Simulation summary

Q: What does r2SCAN+rVV10 give for YInBi [I4/mmm]?
A: The states at Fermi level with spin-orbit coupling is 0.50 per eV per atom.